First-principles data

rhombohedral Co-Pd compound CoPd5 (#155) by PBEsol+DMFT → maximum dynamically screened moment of a d shell in the paramagnetic state 1.926 μ_B, largest instantaneous d-shell moment m_inst 2.049 μ_B
rhombohedral Fe-Co-Ni compound FeCo2Ni2 (#160), (0001)-plane biaxial strain: -1.5% by PBEsol+DMFT → maximum dynamically screened moment of a d shell in the paramagnetic state 1.395 μ_B, largest instantaneous d-shell moment m_inst 2.206 μ_B, ratio of the quasiparticle effective mass to the band mass 2.283
tetragonal Y-Fe-Pd compound YFePd6 (#123), neutral iron monovacancy (VFe), 32-site supercell by PBEsol+DMFT → maximum dynamically screened moment of a d shell in the paramagnetic state 3.031 μ_B, largest instantaneous d-shell moment m_inst 3.127 μ_B
Ca2CuF8 (C2/m) by PBEsol+DMFT → maximum dynamically screened moment of a d shell in the paramagnetic state 0.857 μ_B, largest instantaneous d-shell moment m_inst 1.279 μ_B, ratio of the quasiparticle effective mass to the band mass 3.309
WV2S4Se2 (P3m1) by PBEsol+DMFT → maximum dynamically screened moment of a d shell in the paramagnetic state 0.514 μ_B, largest instantaneous d-shell moment m_inst 1.819 μ_B, ratio of the quasiparticle effective mass to the band mass 1.487
cubic Laves phase TaCo2 by PBEsol+DMFT → maximum dynamically screened moment of a d shell in the paramagnetic state 0.273 μ_B, largest instantaneous d-shell moment m_inst 1.499 μ_B, ratio of the quasiparticle effective mass to the band mass 1.411
NbMoB2 (Amm2) by PBEsol+DMFT → maximum dynamically screened moment of a d shell in the paramagnetic state 0.088 μ_B, largest instantaneous d-shell moment m_inst 1.716 μ_B, ratio of the quasiparticle effective mass to the band mass 1.077
PdSn (Pnma), -1.6% uniaxial strain along [010] by PBEsol+DMFT → maximum dynamically screened moment of a d shell in the paramagnetic state 0.007 μ_B, largest instantaneous d-shell moment m_inst 0.707 μ_B, ratio of the quasiparticle effective mass to the band mass 1.011
FeGa3 (P42/mnm) by PBEsol+DMFT → maximum dynamically screened moment of a d shell in the paramagnetic state 0.042 μ_B, largest instantaneous d-shell moment m_inst 1.638 μ_B
orthorhombic Co-Pd-Ag-In compound CoPdAgIn (#47), [001], [010] shear strain component = +4.5% by PBEsol+DMFT → maximum dynamically screened moment of a d shell in the paramagnetic state 1.634 μ_B, largest instantaneous d-shell moment m_inst 1.855 μ_B, ratio of the quasiparticle effective mass to the band mass 7.388
orthorhombic zirconium nickel oxide (Zr3NiO) (#63), (010)-plane biaxial strain: +2.25% by PBEsol+DMFT → maximum dynamically screened moment of a d shell in the paramagnetic state 0.039 μ_B, largest instantaneous d-shell moment m_inst 1.058 μ_B, ratio of the quasiparticle effective mass to the band mass 1.057
HfWNbC3 (P3m1) by PBEsol+DMFT → maximum dynamically screened moment of a d shell in the paramagnetic state 0.045 μ_B, largest instantaneous d-shell moment m_inst 1.649 μ_B, ratio of the quasiparticle effective mass to the band mass 1.023